Calculated properties

When orthorhombic Mn$_{4}$MgCaO$_{10}$ (Amm2, No. 38) is calculated with MACE-MPA-0 (machine-learned potential) (remark: not the ground state), the unit cell volume (32 atoms) is 438.8 Å³ and the volume per atom is 13.71 Å³.